First-principles data

Co1 Na1 Np2 S4 (space group Cmcm) | DFT (r2SCAN) | total magnetic moment 0.00 μB per formula unit
NaTaO2(OH)2 (space group Fdd2) | r²SCAN+rVV10 | total magnetic moment 0.00 μB per formula unit
Bi1 S3 Sc1 (space group Pnma) | r²SCAN+rVV10 | total magnetic moment 0.00 μB per formula unit
Hg1 O6 Ru1 Sr2 (space group C2/m) | WC (remark: another spin order may be lower) | total magnetic moment 1.99 μB per formula unit
Ag3 Ge5 P6 (space group I-43m) | DFT (r2SCAN) | total magnetic moment 0.00 μB per formula unit
CoZn2 (space group P-3m1) | r²SCAN+SOC | total magnetic moment 1.76 μB per formula unit
Ag1 F7 Tc1 (space group P1) | r²SCAN+rVV10 | total magnetic moment 1.00 μB per formula unit
Al2 Ga1 In1 O6 (space group Cm) | DFT (r2SCAN) | total magnetic moment 0.00 μB per formula unit
Ba1 Lu2 Te4 (space group Pnma) | r²SCAN+rVV10 | total magnetic moment 0.00 μB per formula unit
Fe6IrSi (space group R-3m) | DFT (PBEsol) (remark: another spin order may be lower) | total magnetic moment 13.61 μB per formula unit
Sn2SeS (space group R3m) | r²SCAN+rVV10 | total magnetic moment 0.00 μB per formula unit
Al4 Hf1 Ni1 (space group Cmcm) | DFT (PBE) | total magnetic moment 0.00 μB per formula unit